Calculated properties

self-consistent phonons (a learned potential corrected by PBEsol, on DFT's structure as the potential relaxed it when warm) run on KCaBiF₆ (P6̄, #174) finished: vibrational free energy at room temperature (SCPH, PBEsol-corrected ML potential) = -3.4 meV/atom, V(300 K) from SCPH with a PBEsol-corrected MLIP = 14.07 Å3/atom, anharmonicity measure σ^A at room temperature (SCPH, structure relaxed with a PBEsol-corrected MLIP) = 0.33